Simulation summary

Within DFT-r2SCAN, LiZnSCl (R3m) is found to have a formation enthalpy of -1.46 eV atom⁻¹. Within r2SCAN+rVV10, Sr5Sn2P6 (Pbam) is found to have a formation enthalpy of -1.05 eV atom⁻¹. Within r2SCAN+rVV10, Au1 Bi2 Y6 (P$\bar{6}$2m) is found to have a formation enthalpy of -0.76 eV atom⁻¹. Within DFT-r2SCAN, Tl2WO4 (P-3m1) is found to have a formation enthalpy of -1.75 eV atom⁻¹. In the lab, Tl2WO4 (phase not stated) shows a formation enthalpy of -1159 kJ/mol (298 K). SnPb7Si4 (P1) was studied in DFT-HSE06 (remark: doubtful: it includes the strain energy of another functional's geometry), where its formation enthalpy equals 0.27 eV atom⁻¹. Within r2SCAN+rVV10, Ga2 Ge1 N4 Zn1 (Pmn2$_1$) is found to have a formation enthalpy of -0.56 eV atom⁻¹. Cl6 K1 Mg1 U1 (P$\bar{3}$1c) was studied in r2SCAN+U, where its formation enthalpy equals -2.21 eV atom⁻¹. C1 Hf1 O1 Zr1 (R3m) was studied in SevenNet-0 (machine-learned potential), where its formation enthalpy equals -1.72 eV atom⁻¹. Hg1 Pb1 Sn2 Te4 (P2/m) was studied in DFT-PBEsol, where its formation enthalpy equals -0.24 eV atom⁻¹. Within DFT-r2SCAN, a random substitutional alloy of Zr$_{0.938}$Ni$_{0.062}$O$_2$ (P2$_1$/c) is found to have a formation enthalpy of -3.52 eV atom⁻¹. Within r2SCAN+rVV10, C24H30N4O6P2 (P-1) is found to have a formation enthalpy of -0.34 eV atom⁻¹. Within MACE-MPA-0 (machine-learned potential), Ag3 In2 (C2/m) is found to have a formation enthalpy of 0.03 eV atom⁻¹. BaFeZnAs2 (P4/nmm) was studied in DFT-r2SCAN, where its formation enthalpy equals -0.75 eV atom⁻¹. Within BLYP, Li2Al2SeS3 (P1) (P1 order with 58% unlike pairs) (remark: doubtful: it includes the strain energy of another functional's geometry) is found to have a formation enthalpy of -1.33 eV atom⁻¹. Ag3 Pt6 Ru1 (P3m1) was studied in TM (remark: doubtful: it includes the strain energy of another functional's geometry), where its formation enthalpy equals 0.04 eV atom⁻¹. Within r2SCAN+rVV10, Hg2NpO4 (P-1) is found to have a formation enthalpy of -1.83 eV atom⁻¹. Within DFT-r2SCAN, Ti2WCo (P4/mmm) is found to have a formation enthalpy of -0.15 eV atom⁻¹. La6YSe8 (Fm-3m) was studied in r2SCAN+rVV10, where its formation enthalpy equals -2.27 eV atom⁻¹. Within DFT-HSE06, F3 H4 N1 Zn1 (P$\bar{4}$m2) is found to have a formation enthalpy of -1.45 eV atom⁻¹. Mg3 Rh1 Sn2 (Immm) was studied in DFT-r2SCAN, where its formation enthalpy equals -0.32 eV atom⁻¹. Within MACE-MPA-0 (machine-learned potential), Ba1 In3 Zn1 (I$\bar{4}$m2) is found to have a formation enthalpy of -0.32 eV atom⁻¹. Hf8Pt (I4/mmm) was studied in DFT-r2SCAN, where its formation enthalpy equals -0.12 eV atom⁻¹. Ag1 Co1 Mo2 (Pmm2) was studied in DFT-PBEsol, where its formation enthalpy equals 0.36 eV atom⁻¹. Within RPA@PBEsol, C1 Cr1 W1 Zr1 (P$\bar{6}$m2) (remark: doubtful: it includes the strain energy of another functional's geometry) is found to have a formation enthalpy of 0.04 eV atom⁻¹.